Computed values

Task: estimate the r2SCAN+rVV10 result for PdS₂Cl₆ (space group C2/m).
Answer: volume of the conventional unit cell (Z = 2) 464.4 Å³

Task: estimate the r2SCAN+rVV10 result for NbRbBr₃Cl₃ (space group R3).
Answer: cell volume V (hexagonal axes) 704.4 Å³ and number of formula units Z 3

Q: What does DFT (r2SCAN) give for In₅Ba₅O₁₂ (space group P-1)?
A: The cell volume V (Z = 1) is 373.8 Å³.

Task: estimate the DFT (PBE) result for AlCd₂ (space group I4/mmm).
Answer: unit cell volume 125.5 Å³ and number of formula units Z 2

Task: estimate the DFT (PBEsol) result for alpha-B.
Answer: cell volume (hexagonal axes) 257.4 Å³ and number of atoms in the cell 36

Task: estimate the hybrid DFT (HSE06) result for VS₂ (space group Pa-3).
Answer: volume of the conventional unit cell (12 atoms) 207.0 Å³

Q: What does PET-OMat-S (machine-learned potential) give for Al₂PdAg (space group Fm-3m)?
A: The unit-cell volume (16 atoms) is 245.7 Å³.

Task: estimate the r2SCAN+rVV10 result for Rb₃As₇ (space group Cc).
Answer: cell volume (Z = 4) 1377 Å³

Task: estimate the DFT (PBEsol) result for AuRb₅O₂Te (space group P4/mmm).
Answer: volume of the unit cell 298.1 Å³ and number of formula units Z 1

Task: estimate the PET-OMat-S (machine-learned potential) result for L12 PrPt3 (space group Pm-3m).
Answer: volume of the unit cell 74.96 Å³ and number of formula units Z 1

Q: What does WC give for Au (space group Fm-3m)?
A: The unit cell volume is 69.70 Å³, the number of atoms in the cell is 4 and the volume per atom is 17.42 Å³.

Q: What does DFT (r2SCAN) give for In₂Au₃Ag₇ (space group Cmmm)?
A: The conventional cell volume (Z = 2) is 472.8 Å³.

Task: estimate the DFT (PBE) result for TiTaRuAl (space group Pmmm) (remark: doubtful: it relaxed to a cell whose proportions differ from the given one's by over 8%).
Answer: volume of the conventional unit cell 62.77 Å³ and number of formula units Z 1

Task: estimate the DFT (PBEsol) result for Mo₂Nb (space group P-3m1).
Answer: unit cell volume (Z = 1) 47.88 Å³

Task: estimate the PET-OMat-S (machine-learned potential) result for ε-Ag3Sn (space group Pmmn).
Answer: cell volume (Z = 2) 155.7 Å³

Q: What does hybrid DFT (HSE06) give for VTi₄ZrN₆ (space group P3m1)?
A: The unit cell volume (Z = 1) is 114.8 Å³.

Task: estimate the MACE-MPA-0 (machine-learned potential) result for Ge₅SiN₈ (space group Pm).
Answer: volume of the conventional unit cell 172.2 Å³ and number of formula units Z 1

Q: What does DFT (r2SCAN) give for Ca₁₉Sr (space group P4/mmm)?
A: The volume of the unit cell is 875.6 Å³, the number of formula units Z is 1 and the volume per atom is 43.78 Å³.

Task: estimate the DFT (r2SCAN) result for CaNiAg4 (space group P-6m2).
Answer: unit cell volume (Z = 1) 115.5 Å³

Q: What does r2SCAN+D4 give for cubic InAs (space group F-43m)?
A: The conventional cell volume (8 atoms) is 225.7 Å³.

Task: estimate the DFT (r2SCAN) result for Ni₆Sc₂B (space group Fm-3m).
Answer: conventional cell volume (36 atoms) 423.6 Å³

Q: What does r2SCAN+rVV10 give for CeBaAs₂ (space group Fd-3m)?
A: The volume of the conventional unit cell (Z = 16) is 1965 Å³.

Q: What does PET-OMat-S (machine-learned potential) give for Sc₂Zr₄C₃ (space group C2/m)?
A: The unit cell volume is 312.9 Å³ and the number of atoms in the cell is 18.

Task: estimate the hybrid DFT (HSE06) result for InPd₂ (space group R3m).
Answer: cell volume (hexagonal axes) 155.9 Å³ and number of atoms in the cell 9

Task: estimate the r2SCAN+D3(BJ) result for RbLiGeF6 (space group P312).
Answer: conventional cell volume 137.5 Å³ and number of atoms in the cell 9

Task: estimate the WC result for NiMnP (space group P4/nmm).
Answer: unit cell volume (6 atoms) 66.80 Å³ and volume per atom 11.13 Å³

Task: estimate the PET-OMAD-S (machine-learned potential) result for TiMg₂GeO₆ (space group R3).
Answer: unit cell volume (hexagonal axes) 300.0 Å³ and number of atoms in the cell 30

Task: estimate the DFT-LDA result for FeTaS2Te2 (space group P-6m2).
Answer: cell volume V 115.0 Å³ and number of atoms in the cell 6

Task: estimate the GFN1-xTB (tight binding) result for Al₈Ga₃InAs₁₂ (space group Cm).
Answer: unit cell volume 1077 Å³ and number of formula units Z 2

Task: estimate the r2SCANh result for ZnCd₂Mg₂₈PbO₃₂ (space group I4/mmm).
Answer: unit-cell volume 1261 Å³, number of formula units Z 2 and volume per atom 9.850 Å³

Task: estimate the DFT (r2SCAN) result for B2 RhLu.
Answer: volume of the conventional unit cell (Z = 1) 37.02 Å³

Task: estimate the PET-OMat-S (machine-learned potential) result for beta-Si₃N₄ (space group P6₃/m).
Answer: unit cell volume 148.6 Å³ and number of atoms in the cell 14